| Formula | Symmetry | Method | Conventional cell volume [Å³] | Number of formula units Z |
|---|---|---|---|---|
| Ru2Si3 | Pca21 | r²SCAN | 273.8 | 4 |